Within r²SCAN+rVV10, a neutral missing Mg atom in HgMgSe2 (No. 31) is found to have a change in net spin moment caused by a single vacancy of 0.00 μB.

A neutral missing S atom in Mg3S4Zn (No. 31) was studied in r2SCAN meta-GGA, where its change in net spin moment caused by a single vacancy equals 0.00 μB.

Within r2SCAN meta-GGA, a neutral missing Ga atom in Ga3RuY3 (No. 12) is found to have a change in net spin moment caused by a single vacancy of 0.00 μB.

A neutral missing O atom in KSbO3-type Bi3O11Ru3 was studied in r2SCAN meta-GGA, where its change in net spin moment caused by a single vacancy equals -1.72 μB.

A neutral missing vanadium atom in CaO2V (No. 166) was studied in r²SCAN+rVV10, where its change in net spin moment caused by a single vacancy equals 1.27 μB.

A neutral O vacancy in Sr2Ir3O8 (R-3m) was studied in r2SCAN meta-GGA, where its change in net spin moment caused by a single vacancy equals -0.06 μB.

Within r2SCAN meta-GGA, a neutral missing Cu atom in Al2CuPd (No. 225) is found to have a change in net spin moment caused by a single vacancy of 0.00 μB.

A neutral missing O atom in Ca2Ga2O5 (No. 46) was studied in r2SCAN meta-GGA, where its change in net spin moment caused by a single vacancy equals 0.00 μB.

A neutral O vacancy in Li2V2Si2O9 (Pbcn) was studied in r²SCAN+U, where its change in net spin moment caused by a single vacancy equals 2 μB.

Within r2SCAN meta-GGA, a neutral missing N atom in Hf2Li2MgN4 (No. 166) is found to have a change in net spin moment caused by a single vacancy of 0.00 μB.

A neutral O vacancy in FeAs3O9 (Cc) was studied in r²SCAN+U, where its change in net spin moment caused by a single vacancy equals 0.00 μB.

Within HSE06+D3, a neutral missing S atom in Mo3Po2S4 (No. 63) is found to have a change in net spin moment caused by a single vacancy of 0.00 μB.